ZnCd5S6 (space group R3) by Stillinger-Weber (force field) → volume of the unit cell (hexagonal axes) 862.3 Å³, number of formula units Z 3, volume per atom 23.95 Å³
Al2Ga2InAs5 (space group I-4m2) by GFN1-xTB (tight binding) → unit-cell volume 467.9 Å³, number of formula units Z 2
MnK6Te4 (space group P63mc) by r2SCAN → cell volume 876.9 Å³, number of atoms in the cell 22, volume per atom 39.86 Å³
PtCs2Te2 (space group Immm) by r²SCAN+rVV10 → unit cell volume (10 atoms) 374.6 Å³
FeMgO2 (space group C2/m) by r²SCAN+U → cell volume (Z = 2) 78.64 Å³
Ga6PAs5 (space group Cm) by SevenNet-l3i5 (machine-learned potential) → conventional cell volume 556.9 Å³, number of atoms in the cell 24, volume per atom 23.20 Å³
YZn2Ga2 (space group I4/mmm) by r2SCAN → volume of the unit cell 179.1 Å³, number of atoms in the cell 10, volume per atom 17.91 Å³
Ni4Co4FeMn (space group Pmm2) by MEAM (force field) → unit cell volume 112.1 Å³, number of atoms in the cell 10, volume per atom 11.21 Å³